Computed values

Task: estimate the r2SCAN+rVV10 result for Ba6 P1 Pd1 (space group C2/m, monoclinic).
Answer: asymmetry parameter η of the P EFG tensor 0.26